[r2SCAN+rVV10] trigonal GeAsTe3 [P-31m, No. 162]: E_exf per unit area = 18.0 meV/Å², energy cost per atom of exfoliating a layer = 77 meV per atom, exfoliation energy relative to a lower-energy bulk stacking = 19.0 meV/Å²
[r2SCAN with spin–orbit coupling] rhombohedral Hf3Fe8Al intermetallic [R3m, No. 160]: spin magnetisation = 1.05 T
[r2SCAN with spin–orbit coupling] trigonal magnesium antimonide (Mg3Sb2) [P-3m1, No. 164], electron carriers (remark: The undoped crystal's own electrons and holes change the coefficient by 10 μV/K or more up to 10¹⁸ per cm³ at 600 K and up to 10¹⁹ at 900 K, and the second set's often at heavier doping and lower temperature too. Those values hang on the gap, and on giving electrons and holes the same relaxation time. r2SCAN usually makes a gap too narrow. HSE06 gives these bands a gap of 0.48 eV): absolute Seebeck coefficient S(T = 600 K) at doping level N = 1e+18 cm⁻³ = -488 μV K⁻¹, absolute Seebeck coefficient S(T = 600 K) at doping level N = 1e+19 cm⁻³ = -397 μV K⁻¹, absolute Seebeck coefficient S(T = 600 K) at doping level N = 1e+20 cm⁻³ = -210 μV K⁻¹, absolute Seebeck coefficient S(T = 600 K) at doping level N = 1e+21 cm⁻³ = -74 μV K⁻¹
[r2SCAN-L] (1 0 0)-oriented monoclinic CsAsF4 surface [C2, No. 5], 19.0-Å-thick slab: CBM depth below vacuum = 1.88 eV